r2SCAN predicts that TiCa2GeO6 [P2_1/c] has a cell volume (20 atoms) of 215.2 Å³ and a volume per atom of 10.76 Å³.
r2SCAN predicts that HfAl2Ba3O8 [P-3m1] has a cell volume (Z = 1) of 212.1 Å³ and a volume per atom of 15.15 Å³.
PBEsol predicts that ordered Ga0.5In0.25Al0.25P [P3m1] has a cell volume of 171.7 Å³ and a number of atoms in the cell of 8.
r2SCAN predicts that In6PSb5 [Pmm2] has a cell volume (12 atoms) of 401.8 Å³.
r2SCAN gives AgNb [Pm-3m] a cell volume (Z = 1) of 35.66 Å³ and a volume per atom of 17.83 Å³.
r2SCAN+rVV10 gives TlVBr3 [P63/mmc] a cell volume (Z = 2) of 279.7 Å³.
SevenNet-0 (machine-learned potential) gives Ga2Te3 [P21/m] a cell volume (Z = 2) of 330.5 Å³.
r2SCAN predicts that Pd6Eu2B [Fm-3m] has a cell volume of 600.8 Å³ and a number of formula units Z of 4.
mBEEF gives rhombohedral potassium niobate a cell volume (hexagonal axes) of 200.6 Å³ and a number of atoms in the cell of 15.
rVV10 gives vanadium disulfide (VS2) [Cmcm] a cell volume (Z = 4) of 211.6 Å³.
rVV10 gives Cd3PbO4 [I4mm] a cell volume of 277.5 Å³ and a number of atoms in the cell of 16.
PET-OMat-S (machine-learned potential) predicts that Ti3TaIn2 [P4/mmm] has a cell volume of 113.0 Å³, a number of atoms in the cell of 6 and a volume per atom of 18.83 Å³.